Calculated properties

Q: What does r²SCAN+rVV10 give for triclinic C10H13BiCl2O2 (No. 2)?
A: The bulk modulus is 13 GPa.

Task: estimate the r²SCAN result for orthorhombic TiZnGaAl (No. 47).
Answer: interband ε2 (3 eV) 14 and interband ε2 (5 eV) 17

Task: estimate the r²SCAN+rVV10 result for monoclinic Sn5Se6 (No. 12) (remark: without LO-TO splitting).
Answer: highest zone-center phonon frequency 162 cm⁻¹

Q: What does TM give for orthorhombic Ta3W (No. 71)?
A: The volume is 17.3 Å³ per atom.

Q: What does r²SCAN give for trigonal MoAl4C3 (No. 156)?
A: The density is 4.12 g/cm³, the energy above competing phases is 80 meV/atom, the cohesive energy is 5.51 eV/atom and the states at Fermi level is 0.10 per eV per atom.

Task: estimate the r²SCAN+rVV10 result for o'-P2O5 (Pnma).
Answer: mean electron effective mass 0.56 electron masses

Q: What does r²SCAN give for monoclinic TiTa5C4 (No. 12)?
A: The unscreened plasma energy of free electrons is 3.31 eV, the least unscreened plasma energy over polarisations is 2.37 eV, the lowest plasmon is 23.20 eV, the sunlight absorbed by an opaque piece is 47 %, the daylight through a 10 nm film is 23 % and the width of hyperbolic range is 0.00 eV.

Q: What does r²SCAN give for trigonal Ba3Sr8Ca (No. 162)?
A: The net magnetic moment is 0.00 μB per atom.

Task: estimate the r²SCAN result for orthorhombic TaNi4B2 (No. 65).
Answer: mean Bader charge (Ta) 1.73 e, mean Bader charge (Ni) -0.13 e and mean Bader charge (B) -0.61 e

Task: estimate the r²SCAN result for orthorhombic SrCaHf2O6 (No. 26) (remark: without LO-TO splitting).
Answer: highest zone-center phonon frequency 803 cm⁻¹

Q: What does r²SCAN+rVV10 give for monoclinic silicon arsenide?
A: The percent change of axes for 1 percent of volume (a) is 0.70, the percent change of axes for 1 percent of volume (b) is 0.06 and the percent change of axes for 1 percent of volume (c) is 0.48.

Q: What does r²SCAN give for cubic Co2NbSb (No. 225)?
A: The formation energy is 0.04 eV per atom.

Task: estimate the r²SCAN result for CaSeO4 (Pmn21).
Answer: mean electron effective mass 0.60 electron masses

Task: estimate the r²SCAN result for orthorhombic rubidium tetracyanoplatinate (No. 74).
Answer: electron mass (along a) 0.33 m_e, electron mass (along b) 1.6 m_e and electron mass (along c) 1.8 m_e

Q: What does HSE give for Li on Mg's site in Mg6Se5S (C2/m) (site 8j at 0.24 0.34 0.75) (remark: further charges may be stable)?
A: The transition level above valence band (0/-1) is 0.03 eV and the transition level below conduction band (0/-1) is 2.75 eV.

Q: What does r²SCAN give for rhombohedral Cs2NaAlH6 (No. 166)?
A: The field gradient Vzz (Na) is -0.38 ×10²¹ V/m², the field gradient's asymmetry (Na) is 0.00, the quadrupole coupling size (Na) is 0.952 MHz and the highest NQR line (Na) is 0.476 MHz.